Simulation summary

## orthorhombic BaSrZrTiO6 in Pmmm
MACE-MPA-0 (machine-learned potential) results
unit cell volume: 138.6 Å³
number of formula units Z: 1

## orthorhombic AgCd2GaO4 in Aem2
SevenNet-0 (machine-learned potential) results
unit cell volume (Z = 4): 500.7 Å³

## rhombohedral PbBi2SnO6 in R3
MACE-MPA-0 (machine-learned potential) results
unit cell volume (hexagonal axes, Z = 3): 491.7 Å³

## orthorhombic carbon dioxide (CO2) in Pbcn
r2SCAN+D3(BJ)-ATM results
unit cell volume: 172.6 Å³
number of formula units Z: 4
volume per atom: 14.38 Å³

## rhombohedral YNi2Ge in R-3m
HSE results
unit cell volume (hexagonal axes): 196.3 Å³
number of atoms in the cell: 12
volume per atom: 16.36 Å³

## orthorhombic In2Al2NSb3 in Amm2
PET-OMAD-S (machine-learned potential) results
unit cell volume (16 atoms): 434.3 Å³

## HfRuIrTl in F-43m
LDA results
unit cell volume: 263.8 Å³
number of formula units Z: 4

## monoclinic Cs2AgVCl6 in C2/m
r2SCAN+U+rVV10 results
unit cell volume: 558.2 Å³
number of formula units Z: 2

## monoclinic SiGe5Sb8 in Cc
GGA-PBEsol results
unit cell volume: 1681 Å³
number of formula units Z: 4
volume per atom: 30.02 Å³

## Ga3NAs2 in P3m1
PET-OMAD-S (machine-learned potential) results
unit cell volume: 112.1 Å³
number of formula units Z: 1

## trigonal Cu2MnN2 in P-3m1
GGA-PBEsol results
unit cell volume: 47.02 Å³
number of atoms in the cell: 5

## rhombohedral TiSnTaS6 in R3
HSE06+D3(BJ) results
unit cell volume (hexagonal axes, Z = 3): 537.1 Å³

## monoclinic HgPSe3 in C2/m
vdW-DF-cx results
unit cell volume: 505.3 Å³
number of formula units Z: 4

## NiAsSe in P213
GGA-PBEsol results
unit cell volume (Z = 4): 193.2 Å³
volume per atom: 16.10 Å³

## Ag2CuAl3 in Pm
r²SCAN results
unit cell volume (Z = 1): 92.72 Å³
volume per atom: 15.45 Å³

## cubic TmAg2In in Fm-3m
GGA-PBE results
unit cell volume (16 atoms): 335.4 Å³

## tetragonal Ti7Ru in I4/mmm
r2SCAN+SOC results
unit cell volume (Z = 2): 261.7 Å³
volume per atom: 16.36 Å³

## monoclinic ZnTeO4 in P2/c
r²SCAN results
unit cell volume: 133.8 Å³
number of formula units Z: 2
volume per atom: 11.15 Å³

## Th6Mn23-type Zr6Fe23 in Fm-3m
r²SCAN results
unit cell volume: 1622 Å³
number of atoms in the cell: 116
volume per atom: 13.98 Å³

## rhombohedral CdInAsTe in R3m
PET-OMat-S (machine-learned potential) results
unit cell volume (hexagonal axes, Z = 3): 394.7 Å³

## orthorhombic yttrium niobate (YNbO4) in Cmc2_1
TM results
unit cell volume (Z = 4): 311.3 Å³

## trigonal Co2NiSi6 in P-3m1
PET-OMat-S (machine-learned potential) results
unit cell volume: 116.0 Å³
number of atoms in the cell: 9

## RbCdF3 in R-3c
r²SCAN results
unit cell volume (hexagonal axes): 513.9 Å³
number of atoms in the cell: 30

## cubic Rb3CrH6 in Fm-3m
MACE-MPA-0 (machine-learned potential) results
unit cell volume: 712.3 Å³
number of atoms in the cell: 40

## orthorhombic CaCdCu4O6 in Pmm2
r2SCAN+SOC results
unit cell volume (Z = 1): 143.8 Å³

## tetragonal Ba2ZrSnO6 in P4/mmm
PW91 results
unit cell volume: 149.7 Å³
number of formula units Z: 1

## tetragonal La2ZnZr3O10 in I-4m2
MACE-MPA-0 (machine-learned potential) results
unit cell volume (32 atoms): 470.7 Å³

## tetragonal zinc oxide (ZnO) in I4/m
optB88-vdW results
unit cell volume: 231.5 Å³
number of atoms in the cell: 16
volume per atom: 14.47 Å³

## AlB2-type yttrium diboride in P6/mmm
LDA results
unit cell volume (3 atoms): 34.62 Å³

## trigonal Mg2OF2 in P-3m1
r²SCAN results
unit cell volume: 53.15 Å³
number of atoms in the cell: 5

## CoAg3 in P-6m2
MACE-MPA-0 (machine-learned potential) results
unit cell volume (4 atoms): 65.58 Å³

## tetragonal Be2AlPN4 in I-42m
r²SCAN results
unit cell volume (16 atoms): 133.9 Å³